Ca₂Ru₀.₅Sb₁.₅O₇ (#227), random-alloy phase
functional: r2SCAN
heat of mixing: 7.9 meV/atom
ΔH_mix/[x(1 − x)]: 0.231 eV per shared site
density: 5.15 g cm⁻³
relative volume deviation from Vegard's law: 0.2 %

RhYF₇ (#14)
functional: r2SCAN
modulus of rigidity (G): 33.7 GPa
modulus of elasticity: 84.1 GPa
transverse contraction ratio: 0.25
density: 4.32 g cm⁻³
bulk modulus under hydrostatic loading: 53.1 GPa
universal anisotropy index A^U: 2.1

ordered YGa₀.₇₅Al₀.₂₅ (#25)
functional: r2SCAN
near-Fermi-level density of states (DOS, window half-width ≈ 0.4 eV): 0.709 states/eV per atom

BiSc₃B₄O₁₂ (#148)
functional: r2SCAN
magnetization M: 0.00 Bohr magnetons per atom